Computed values

Q: What does a thermal average over PBEsol's bands (fitted to HSE06's) give for Zn2VN3 (Cmc2_1)?
A: The conduction-band conductivity mass m*σ based on HSE06 band energies is 0.822 m_e.